DFT results

formula & symmetry & case & observed & theory & remark & result \\
\hline
Rh₂AuBe₃ & #123 & - & - & r2SCAN & - & bandgap calculated with spin–orbit coupling (SOC) 0.00 eV \\
Ca2MnI6 & R-3 & sheet, 1 layer & - & HISS & - & largest atomic spin magnetic moment 4.753 Bohr magnetons \\
MgSi₁₀C₁₀ & #156 & - & - & PBEsol & - & volume per atom 10.6 Å³/atom \\
BeCdO₂ & #122 & -1% strain applied along the [100] axis & - & PBEsol & - & volume per atom 10.4 Å³/atom \\
Cr₂SiOSe₄ & #160 & - & - & r2SCAN+rVV10 & - & formation energy -1.14 eV atom⁻¹ \\
Fm-3m HfN(100) on Pa-3 PtP2(110) & - & - & - & r2SCAN+rVV10 with HSE06 band edges & this method failed a lab check: a barrier's change between two metals on one substrate & Ec − EF at the interface 1.18 eV; EF − Ev at the interface 0.58 eV \\
Y₂ScInS₆ & #146 & - & - & r2SCAN & - & electron mass m* in the basal (ab) plane 0.93 m0; electron m* (∥ c) 1.1 m0 \\
CaB6 & Pm-3m & - & formation enthalpy -28.6 kcal/mol (298 K) & optB86b-vdW & - & formation energy -0.42 eV atom⁻¹ \\
LuCu₂Si & #63 & +2% equibiaxial strain in (100) & - & PBEsol & - & volume per atom 15.6 Å³/atom \\
NdNiB5O10 & P21/c & - & - & r2SCAN & - & formation energy -2.65 eV atom⁻¹ \\
CoAuF₅ & #15 & - & - & r2SCAN+U & - & calculated density 5.91 g/cm^3; formation energy with SOC -1.711 eV atom⁻¹ \\
SiN₁.₃₃₃ glass & - & Ba_Si, average over sites & - & HSE06 & this method failed its lab check in oxides; a learned potential made the glass & (−1/0) level relative to the valence band maximum 1.77 eV; (−1/0) level's depth below the conduction band minimum 2.44 eV; (−2/−1) level relative to the valence band maximum 1.33 eV; (−2/−1) level's depth below the conduction band minimum 2.87 eV; (−2/0) level relative to the valence band maximum 1.55 eV; (−2/0) level's depth below the conduction band minimum 2.66 eV \\